Computed values

Ta₃Zn₂N (P4₁32), (110) slab, terminated by 2 Ta over 2 Zn by r2SCAN meta-GGA => outer atoms move out from slab middle (Ta) -0.17 Å
CoCu₈ (P-3m1) by r2SCAN meta-GGA (remark: the magnetic order is undecided) => largest atomic moment 1.96 μB, magnetisation 0.21 T, size of the spin polarisation at Fermi level 21 %, lead of parallel spins over the best other order 1 meV per magnetic atom
Zr10Al6O (P-31m), (10-10) surface, ending in 2 Al over 2 Zr by r2SCAN meta-GGA => outer atoms move out from slab middle (Al) -0.02 Å
Fr₂S₂O₇ (P-1) by r2SCAN meta-GGA => energy above hull 0.0 meV/atom, density 4.59 g/cm³, formation energy with spin-orbit coupling -1.776 eV/atom
SrFe₂C₂ (I4/mmm) by r2SCAN meta-GGA => volume 13.0 Å³ per atom
Sc₃RhC₄ (C2/m), (001) slab, terminated by Rh over Sc by r2SCAN meta-GGA => work function 3.67 eV
Pb3Zn3(TeO6)(PO4)2 (P321), electrons by HSE06 with spin–orbit coupling => highest power factor over relaxation time (300 K) 3.0 ×10¹⁰ W/(m K² s), highest power factor over relaxation time (600 K) 8.1 ×10¹⁰ W/(m K² s), highest power factor over relaxation time (900 K) 14 ×10¹⁰ W/(m K² s)
Pt₂CuAu (R-3m) by r2SCAN meta-GGA => volume 15.0 Å³ per atom